Computed values

Compound, Space group, Method, Result
K4Np3MoO12, C2/m, r2SCAN+U, 3p-projected electron count per K site in the occupied bands 6.0; normalized first moment of the occupied K 3p projected density of states about the VBM -12.76 eV; 6d-projected electron count per Np site in the occupied bands 1.6; normalized first moment of the occupied Np 6d projected density of states about the VBM -4.20 eV; 5f-projected electron count per Np site in the occupied bands 3.6; normalized first moment of the occupied Np 5f projected density of states about the VBM -2.33 eV
tetragonal ScRhAu2, "I-4m2, no. 119", r2SCAN, 3d-projected electron count per Sc site in the occupied bands 1.8; DOS-weighted average of E − EF over occupied Sc 3d states -2.63 eV; 4d-projected electron count per Rh site in the occupied bands 8.5; DOS-weighted average of E − EF over occupied Rh 4d states -1.70 eV; 5d-projected electron count per Au site in the occupied bands 9.6; DOS-weighted average of E − EF over occupied Au 5d states -4.83 eV
CuMn2Te4, Fd-3m, r2SCAN+rVV10, 5p-projected electron count per Te site in the occupied bands 4.6; DOS-weighted average of E − EF over occupied Te 5p states -3.07 eV
cubic TiRhPdCu, "F-43m, no. 216", r2SCAN, 3d-projected electron count per Cu site in the occupied bands 9.7; DOS-weighted average of E − EF over occupied Cu 3d states -2.72 eV
monoclinic CsThMo2O8Cl, "P21/c, no. 14", r2SCAN, 5p-projected electron count per Cs site in the occupied bands 6.0; normalized first moment of the occupied Cs 5p projected density of states about the VBM -5.63 eV; 6d-projected electron count per Th site in the occupied bands 1.3; normalized first moment of the occupied Th 6d projected density of states about the VBM -3.00 eV; 5f-projected electron count per Th site in the occupied bands 0.6; normalized first moment of the occupied Th 5f projected density of states about the VBM -1.86 eV
NaScVCl6, P-31c, r2SCAN+U, 3d-projected electron count per Sc site in the occupied bands 1.5; 3d-projected electron count per V site in the occupied bands 3.6; normalized first moment of the occupied V 3d projected density of states about the VBM -0.84 eV; 3p-projected electron count per Cl site in the occupied bands 5.5; normalized first moment of the occupied Cl 3p projected density of states about the VBM -3.57 eV
monoclinic AuAlTe, "C2/m, no. 12", r2SCAN+rVV10, 5d-projected electron count per Au site in the occupied bands 9.6; DOS-weighted average of E − EF over occupied Au 5d states -5.75 eV; 3p-projected electron count per Al site in the occupied bands 2.1; 5s-projected electron count per Te site in the occupied bands 1.8; DOS-weighted average of E − EF over occupied Te 5s states -11.93 eV; 5p-projected electron count per Te site in the occupied bands 4.4
orthorhombic BaPtBi3, "Pmn21, no. 31", r2SCAN+rVV10, 5p-projected electron count per Ba site in the occupied bands 6.0; DOS-weighted average of E − EF over occupied Ba 5p states -14.08 eV; 5d-projected electron count per Pt site in the occupied bands 9.1; DOS-weighted average of E − EF over occupied Pt 5d states -3.48 eV; 6s-projected electron count per Bi site in the occupied bands 1.9; DOS-weighted average of E − EF over occupied Bi 6s states -11.10 eV
trigonal Ba2Rh3, "P-3m1, no. 164", r2SCAN+rVV10, 5p-projected electron count per Ba site in the occupied bands 6.0; DOS-weighted average of E − EF over occupied Ba 5p states -13.87 eV; 4d-projected electron count per Rh site in the occupied bands 8.4; DOS-weighted average of E − EF over occupied Rh 4d states -2.35 eV
triclinic C9H10Br2N2O3, "P-1, no. 2", r2SCAN+rVV10, 2p-projected electron count per N site in the occupied bands 3.3; normalized first moment of the occupied N 2p projected density of states about the VBM -5.67 eV; 4p-projected electron count per Br site in the occupied bands 5.0; normalized first moment of the occupied Br 4p projected density of states about the VBM -2.99 eV
monoclinic Hf2Ni7, "C2/m, no. 12", r2SCAN, 5d-projected electron count per Hf site in the occupied bands 3.2; DOS-weighted average of E − EF over occupied Hf 5d states -2.88 eV; 3d-projected electron count per Ni site in the occupied bands 8.8; DOS-weighted average of E − EF over occupied Ni 3d states -2.03 eV
Ba4LaMg5, P4/mmm, r2SCAN, 5p-projected electron count per Ba site in the occupied bands 6.0; DOS-weighted average of E − EF over occupied Ba 5p states -14.21 eV; 5d-projected electron count per La site in the occupied bands 2.9; DOS-weighted average of E − EF over occupied La 5d states -1.02 eV; 4f-projected electron count per La site in the occupied bands 0.1; DOS-weighted average of E − EF over occupied La 4f states -0.49 eV